monoclinic InPtLa3 (space group C2/m, #12) by DFT (r2SCAN) -> energy above hull 70 meV/atom, cohesive energy 4.73 eV/atom, states at Fermi level 0.82 per eV per atom, unenhanced Sommerfeld coefficient 9.70 mJ/(mol K²), density 7.46 g/cm³, formation energy with spin-orbit coupling -0.747 eV/atom
orthorhombic Zn6Au6Sr (space group Immm, #71) by DFT (r2SCAN) -> energy above hull 30 meV/atom, cohesive energy 2.74 eV/atom, states at Fermi level 0.27 per eV per atom, unenhanced Sommerfeld coefficient 8.3 mJ/(mol K²), density 12.41 g/cm³, formation energy with spin-orbit coupling -0.349 eV/atom
Mg3FeO4 (space group P21/m) by r²SCAN+U -> vibrational entropy (50 K) 2.4 J/(mol K), vibrational entropy (100 K) 16.8 J/(mol K), vibrational entropy (200 K) 70.4 J/(mol K), vibrational entropy (298 K) 124.8 J/(mol K), vibrational entropy (600 K) 244.8 J/(mol K), vibrational entropy (1000 K) 342.4 J/(mol K)
orthorhombic RuTi3 (space group Cmcm, #63) by PBEsol+DMFT -> electronic heat capacity coefficient γ 10.140 mJ/(mol K²)
tetragonal Zn4PdY5 (space group P4/mmm, #123) by DFT (r2SCAN) -> energy above hull 2 meV/atom, cohesive energy 3.55 eV/atom, states at Fermi level 0.77 per eV per atom, unenhanced Sommerfeld coefficient 18.2 mJ/(mol K²), density 6.03 g/cm³
Ba2ZnS3 (space group Pnma) by r²SCAN+rVV10 -> isochoric heat capacity (50 K) 49.8 J/(mol K), isochoric heat capacity (100 K) 97.8 J/(mol K), isochoric heat capacity (200 K) 132.0 J/(mol K), isochoric heat capacity (298 K) 141.0 J/(mol K), isochoric heat capacity (600 K) 147.6 J/(mol K), isochoric heat capacity (1000 K) 148.8 J/(mol K)
tetragonal Ni15TaGe4 (space group P4/mmm, #123) by DFT (r2SCAN) -> energy above hull 0.0 meV/atom, cohesive energy 4.93 eV/atom, states at Fermi level 0.21 per eV per atom, unenhanced Sommerfeld coefficient 10.0 mJ/(mol K²), density 10 g/cm³, formation energy with spin-orbit coupling -0.266 eV/atom
tetragonal AgHfSc2 (space group P4/mmm, #123) by DFT (r2SCAN) -> energy above hull 46 meV/atom, cohesive energy 4.42 eV/atom, states at Fermi level 0.96 per eV per atom, unenhanced Sommerfeld coefficient 9.04 mJ/(mol K²), density 7.26 g/cm³, formation energy with spin-orbit coupling -0.106 eV/atom
trigonal Mo2WO8 (space group P-3m1, #164) by PBEsol+DMFT -> electronic heat capacity coefficient γ 8.00 mJ/(mol K²)
NiSn (space group P63/mmc), on the lattice of PtSn by PBEsol+DMFT -> electronic heat capacity coefficient γ 4.884 mJ/(mol K²)
PbFePa2O8 (space group I-4) by DFT (r2SCAN) -> energy above hull 104 meV/atom, cohesive energy 6.32 eV/atom, states at Fermi level 0.26 per eV per atom, unenhanced Sommerfeld coefficient 7.2 mJ/(mol K²), density 9.09 g/cm³, formation energy with spin-orbit coupling -2.732 eV/atom
Ru2CuAl3 (space group P2/m) by PBEsol+DMFT -> electronic heat capacity coefficient γ 5.448 mJ/(mol K²)